First-principles data

Crystal  Symmetry  Functional  Result
TbMnAsTe  No. 59  r2SCAN+rVV10  unit-cell volume (8 atoms) 199.5 Å³; volume per atom 24.94 Å³
ZnSbSe  Pmn21  DFT (r2SCAN)  unit-cell volume 141.2 Å³; number of formula units Z 2